Calculated properties

Crystal	Symmetry	Case	Method	Result
FeAs2	Pnnm	-	HSE06+SOC	undoped Seebeck coefficient with scattering by density of states (900 K) 438 μV/K
InP	-	He<sub>i</sub> diffusion, net charge 0	hybrid DFT (HSE06)	migration barrier (in all three dimensions) 0.52 eV
Cu2ZnSiSe2S2	C2	Se vacancy, in the growth that favours it most	r2SCAN with HSE06 band edges	formation energy with Fermi level in mid gap 2.26 eV
YAuTe<sub>2</sub>	P-42<sub>1</sub>m	-	r2SCAN+rVV10	energy above hull 62 meV/atom; cohesive energy 4.30 eV/atom; density 7.94 g/cm³; formation energy with spin-orbit coupling -0.999 eV/atom